Computed values

At the PET-OMat-S (machine-learned potential) level, AlGaSb2 (P3m1) shows a cell volume (4 atoms) of 120.6 Å³.
At the DFT (r2SCAN) level, Bi6TaO12 (R-3) shows a unit cell volume (hexagonal axes) of 874.4 Å³, a number of formula units Z of 3 and a volume per atom of 15.34 Å³.
According to DFT (r2SCAN), Sc2ReRu (Fm-3m) has a unit-cell volume of 267.0 Å³ and a number of atoms in the cell of 16.
At the PET-MAD-S 1.6 (machine-learned potential) level, 21R-SiC (R3m) shows a unit-cell volume (hexagonal axes, 42 atoms) of 434.7 Å³ and a volume per atom of 10.35 Å³.
At the PET-OMat-S+D3(BJ) (machine-learned potential) level, Bi2Te2Se (R-3m) shows a volume of the unit cell (hexagonal axes, 15 atoms) of 474.2 Å³ and a volume per atom of 31.62 Å³.
At the DFT (PBEsol) level, Rb2AuTl (Fm-3m) shows a unit cell volume (16 atoms) of 578.2 Å³.
At the DFT (r2SCAN) level, W5Mo4 (I4/mmm) shows a volume of the unit cell (Z = 2) of 284.2 Å³.
According to DFT (r2SCAN), Pb3CdTe4 (C2/m) has a unit cell volume of 530.0 Å³, a number of atoms in the cell of 16 and a volume per atom of 33.12 Å³.
According to DFT (r2SCAN), Li3Pb (Fm-3m) has a unit-cell volume (Z = 4) of 298.2 Å³ and a volume per atom of 18.64 Å³.
At the rigid-ion Morse (force field) level, Sr2ZrSnO6 (Fm-3m) shows a cell volume of 556.6 Å³ and a number of atoms in the cell of 40.
At the DFT (PBEsol) level, Sr2Ca4TeSe4S (C2) shows a unit cell volume (Z = 2) of 652.6 Å³ and a volume per atom of 27.19 Å³.
At the PET-OMAD-S (machine-learned potential) level, A15 Nb3Te shows a unit cell volume (8 atoms) of 143.3 Å³.
According to r²SCAN+rVV10, Gd2Mn2I (P6_3/mmc) has a cell volume (Z = 2) of 250.9 Å³.
At the DFT (r2SCAN) level, Li2Ba4Bi3 (I4/mmm) shows a unit cell volume of 1323 Å³ and a number of formula units Z of 4.
According to PET-OMat-S (machine-learned potential), TiNi4Au (F-43m) has a cell volume (24 atoms) of 301.3 Å³.
At the HISS level, Mn2Sn (I4/mmm) (remark: doubtful) shows a conventional cell volume (Z = 2) of 115.1 Å³.
According to DFT (LDA), Zn4S2SeTe (I-4) has a volume of the conventional unit cell of 342.6 Å³ and a number of atoms in the cell of 16.
According to DFT (r2SCAN), Ti3Mn5Al (Ama2) has a cell volume V (Z = 8) of 1058 Å³.
At the DFT (r2SCAN) level, LaAuSn (P6_3mc) shows a unit cell volume (Z = 2) of 158.3 Å³.
At the DFT (r2SCAN) level, Li2PdIn (F-43m) shows a volume of the unit cell (Z = 4) of 256.9 Å³ and a volume per atom of 16.05 Å³.
At the DFT (r2SCAN) level, BaCa3Rh6Cu2 (R3m) shows a unit-cell volume (hexagonal axes) of 645.1 Å³ and a number of formula units Z of 3.
According to hybrid DFT (HSE06), Sc4Bi2PSe (P4/mmm) has a volume of the conventional unit cell of 186.3 Å³ and a number of formula units Z of 1.
At the DFT (PBEsol) level, Cu2YMnSe4 (I-42m) shows a volume of the conventional unit cell (Z = 2) of 374.3 Å³.
At the MACE-MPA-0 (machine-learned potential) level, Zr5Se7O (R3m) shows a volume of the unit cell (hexagonal axes) of 920.0 Å³ and a number of formula units Z of 3.
At the vdW-DF-cx level, La10OSe14 (I4_1/acd) shows a volume of the conventional unit cell (200 atoms) of 5212 Å³ and a volume per atom of 26.06 Å³.
According to BEEF-vdW, BaMn2Bi2 (I4/mmm) has a cell volume V of 303.5 Å³, a number of atoms in the cell of 10 and a volume per atom of 30.35 Å³.
According to DFT (r2SCAN), Ca2Rh2Ga3Sn (Cm) has a unit cell volume (16 atoms) of 316.5 Å³.
According to DFT (PBE), Ga5AlAs6 (R3) has a unit cell volume (hexagonal axes) of 851.9 Å³ and a number of atoms in the cell of 36.
At the DFT (PBE) level, KLiHI (P4mm) shows a unit cell volume (Z = 1) of 113.1 Å³.
At the DFT (r2SCAN) level, NaBiS2 (sodium bismuth disulfide) (P-6m2) shows a cell volume (4 atoms) of 119.2 Å³.
At the optPBE-vdW level, SrNiGa6 (P4/mmm) shows a unit cell volume of 154.4 Å³ and a number of atoms in the cell of 8.
According to PBEsol+D4, AlB4As5 (R3m) has a conventional cell volume (hexagonal axes, Z = 3) of 445.7 Å³.